First-principles data

When h-BN(0001) surface (No. 194) (top layer BN, then BN, from the bulk band edges) is calculated with hybrid DFT (HSE06), the surface ionization energy is 6.6 eV.
When Rb$_{3}$CeAc$_{2}$S$_{6}$ (No. 12) is calculated with r2SCAN+rVV10, the principal EFG component V$_{zz}$ at the Ac site is 16.4 ×10²¹ V/m² and the asymmetry parameter of the electric field gradient at Ac is 0.01.
We ran r2SCAN+rVV10 on SrPbSCl$_{2}$ (No. 10) and found that its avg. NN distance at the Pb site (6 neighbors) is 2.948 Å.
We ran r2SCAN+rVV10 on HoInSnCl6 (P312) and found that its electron effective mass for density of states calculations is 2.9 m_e, its effective conduction band density of states (300 K) is 1.3e+20 per cm³, its energy of the next conduction band above the lowest one is 0.12 eV, its effective mass of holes is 1.6 m_e, its valence band DOS mass is 1.8 m_e and its effective valence band density of states (300 K) is 6e+19 per cm³.
When Zr2TiNi4As4 (Pm) is calculated with DFT (r2SCAN), the elastic constant C$_{44}$ is 78.2 GPa, the elastic constant C$_{55}$ is 59.6 GPa, the elastic constant C$_{66}$ is 73.4 GPa, the elastic constant C$_{15}$ is -1.4 GPa, the elastic constant C$_{25}$ is -6.1 GPa and the elastic constant C$_{35}$ is -11.8 GPa.
We ran hybrid DFT (HSE06) on CsGaHfCl$_{6}$ (No. 163) and found that its theoretical energy gap is 4.2 eV.
When C$_{9}$H$_{17}$NO$_{2}$ (No. 2) is calculated with r2SCAN+rVV10, the average Bader volume of C is 7.4 Å³, the average Bader volume of H is 5.5 Å³, the average Bader volume of O is 17.1 Å³ and the average Bader volume of N is 12.6 Å³.
We ran r2SCAN+rVV10 on BaSrCaBr$_{6}$ (No. 163) and found that its E above hull is 64 meV/atom, its cohesive energy per atom is 4.06 eV per atom and its density is 3.66 g cm⁻³.
When NaCaY$_{2}$Mn$_{2}$Zr$_{2}$O$_{12}$ (No. 1) is calculated with DFT (r2SCAN), the density is 5.13 g cm⁻³, the cohesive energy per atom is 6.29 eV per atom and the density of states at the Fermi level is 0.063 per eV per atom.
When EuMg2FeH8 (P-3m1) is calculated with DFT (r2SCAN), the on-site magnetic moment m_Eu is 6.73 μB and the on-site magnetic moment m_Fe is 0.03 μB.
When Cu$_{2}$CrTe$_{4}$ (No. 121) is calculated with r2SCAN+rVV10, the Fermi-level density of states is 0.40 per eV per atom.
We ran r2SCAN with HSE06 band edges on a substitutional N impurity at the O site (N$_\text{O}$) in LiNbO3-type ZnGeO$_{3}$ (No. 161) and found that its ZPL (h⁺ capture at q = -1) is 2.24 eV.
When Co$_{4}$Zn$_{9}$ (No. 217) is calculated with DFT (r2SCAN), the average volume per atom is 13 Å³ per atom.
We ran r2SCAN shifted to the HSE06 gap on KAgPO4 (Pna21) and found that its theoretical blueshift of the absorption onset from the bandgap is 0.05 eV, its direct absorption onset at α = 10 μm⁻¹ is 1.78 eV, its α$_{dir}$(589 nm) is 28 per μm and its theoretical maximum power conversion efficiency of a 0.5 μm thick solar cell from direct absorption is 26.9 %.
We ran DFT (r2SCAN) on TaV$_{3}$Mo$_{4}$ (No. 47) and found that its bulk modulus is 236 GPa.
We ran DFT (r2SCAN) on SrZr(PO4)2 (P-1) and found that its modulus of rigidity is 47 GPa and its Young's modulus (Y) is 116 GPa.
When ordered Sn$_{0.025}$Ge$_{0.625}$Si$_{0.35}$(110) surface (No. 81) is calculated with DFT (r2SCAN), the surface energy γ is 1.3 J m⁻².
When ZnMn$_{5}$Cl$_{12}$ (No. 12) is calculated with r2SCAN+U+rVV10, the magnetisation μ$_{0M}$ is 0.14 T.
When CaH$_{4}$P$_{2}$O$_{8}$ (No. 2) is calculated with DFT (r2SCAN), the elastic constant C$_{11}$ is 101 GPa, the elastic constant C$_{12}$ is 31.8 GPa, the elastic constant C$_{13}$ is 46.2 GPa, the elastic constant C$_{22}$ is 71.4 GPa, the elastic constant C$_{23}$ is 34.4 GPa and the elastic constant C$_{33}$ is 89.4 GPa.
We ran DFT (r2SCAN) on Ca$_{4}$ZrTi$_{3}$Si$_{4}$O$_{20}$ (No. 2) and found that its average QTAIM charge of Ca is 1.64 e, its average QTAIM charge of Zr is 2.72 e, its average QTAIM charge of Ti is 2.40 e, its average QTAIM charge of Si is 3.31 e and its average QTAIM charge of O is -1.49 e.
We ran DFT (r2SCAN) on a neutral Mg vacancy in AgMg2AlS4 (I-42m) (Mg-rich) and found that its unrelaxed defect formation energy is 6.08 eV and its ΔM$_{tot}$ is 2 μB.
We ran GW (G0W0@r2SCAN) on SrMgO2 (P4/nmm) (on the lattice of BaMgO2) and found that its theoretical lowest direct band-gap energy E$_{dir}$ is 4.934 eV.
When Pb$_{2}$SnS$_{3}$ (No. 71) is calculated with DFT (PBEsol), the lowest zone-centre optic mode frequency (negative when imaginary) is -61.95 cm^-1.
When zircon LuVO$_{4}$(100) surface (top layer O, then LuVO$_{2}$) is calculated with DFT (r2SCAN), the surface energy γ is 0.7 J m⁻².
We ran DFT (PBEsol) on SrPdH$_{6}$ (No. 166) and found that its ε(0) is 14.
We ran r2SCAN+U on NbVO$_{4}$(100) surface (No. 109) (top layer O, then NbVO$_{2}$, from the bulk band edges) and found that its surface electron affinity (EA) is 4.9 eV.
We ran r2SCAN+rVV10 with HSE06 band edges on a Cl self-interstitial (Cl$_\text{i}$) in AcCl$_{3}$ (No. 176) (remark: further charges may be stable) and found that its number of unpaired electrons per defect of charge +1 is 0.00, its number of unpaired electrons per defect of charge 0 is 1 and its number of unpaired electrons per defect of charge -1 is 0.00.
We ran DFT (r2SCAN) on Ag$_{2}$ZnTiSe$_{4}$ (No. 121) and found that its ΔE$_{f}$ is -0.7 eV per atom.
We ran DFT (r2SCAN) on Mg$_{2}$ZnRuO$_{6}$ (No. 146) and found that its shortest Ru–O distance is 1.88 Å, its shortest Zn–O distance is 1.96 Å and its shortest Mg–O distance is 2.00 Å.
We ran r2SCAN+rVV10 on the Cu(001)–VN(110) interface and found that its reversible work per unit area to separate the interface into two free surfaces is 2.85 J m⁻², its W$_{ad}$ (capped at 2γ_metal) is 2.85 J m⁻², its contact angle is 66 ° and its interfacial spacing d is 1.87 Å.
When NaPbMgCl6 (P-31c) is calculated with r2SCAN+rVV10, the effective valence band density of states (300 K) is 9.9e+20 per cm³, the splitting between the top valence band and the next same-spin band is 0.00 eV and the energy spacing ΔE between the α- and β-spin valence-band tops is 1.00 eV.
When Sc2AlCrO6 (R3) is calculated with r2SCAN+U, the bulk modulus is 202 GPa.